PBE+D3(BJ) gives Hf4SSe5Te2 (Pm, monoclinic) a volume of the conventional unit cell of 300.4 Å³ and a number of formula units Z of 1.
LDA predicts that Hf2VNb3N6 (P3m1) has a volume of the conventional unit cell (12 atoms) of 123.2 Å³.
r2SCAN+D3(BJ)-ATM gives ScO (R-3m) a volume of the conventional unit cell (hexagonal axes) of 169.3 Å³ and a number of formula units Z of 6.
PBE+U gives PbFeCO4 (Cmce, orthorhombic) a volume of the conventional unit cell (Z = 8) of 753.8 Å³.
HISS predicts that CdZn4Se3Te2 (R3m, rhombohedral) has a volume of the conventional unit cell (hexagonal axes) of 781.5 Å³ and a number of formula units Z of 3.
r²SCAN gives ferroelectric LiNbO3 (R3c) a volume of the conventional unit cell (hexagonal axes) of 316.7 Å³ and a number of formula units Z of 6.
PW91 predicts that Sr3ZrHfSnO9 (Amm2, orthorhombic) has a volume of the conventional unit cell (30 atoms) of 429.5 Å³ and a volume per atom of 14.32 Å³.
rev-vdW-DF2 gives ZnBe(CN2)2 (C222, orthorhombic) a volume of the conventional unit cell of 179.2 Å³ and a number of atoms in the cell of 16.
PET-OMat-S (machine-learned potential) predicts that Zn2Hg2S2TeSe (Pm, monoclinic) has a volume of the conventional unit cell of 213.5 Å³, a number of formula units Z of 1 and a volume per atom of 26.69 Å³.
PBEsol gives nickel carbide (Ni3C) (P6_322, hexagonal) a volume of the conventional unit cell of 75.61 Å³ and a number of atoms in the cell of 8.
PET-OMat-S (machine-learned potential) predicts that Cs4SeTe (R-3m, rhombohedral) has a volume of the conventional unit cell (hexagonal axes) of 1011 Å³ and a number of formula units Z of 3.
PET-OMat-S (machine-learned potential) predicts that the Ru-Pt-Cu-Al compound RuPtCu2Al8 (C2, monoclinic) (remark: doubtful: it relaxed to a cell whose proportions differ from the given one's by over 8%) has a volume of the conventional unit cell of 372.7 Å³ and a number of atoms in the cell of 24.
PBEsol predicts that zirconium silicide (Zr2Si) (I4/mmm, tetragonal) has a volume of the conventional unit cell (12 atoms) of 227.5 Å³.
r²SCAN gives Ti2GeH (I4/mcm, tetragonal) a volume of the conventional unit cell of 200.0 Å³ and a number of atoms in the cell of 16.
r²SCAN predicts that gold copper chloride (Au3CuCl4) (I-42m, tetragonal) has a volume of the conventional unit cell of 389.9 Å³ and a number of atoms in the cell of 16.
MACE-MPA-0 (machine-learned potential) predicts that scandium yttrium aluminum oxide (ScYAl2O6) (R3, rhombohedral) has a volume of the conventional unit cell (hexagonal axes) of 308.8 Å³ and a number of formula units Z of 3.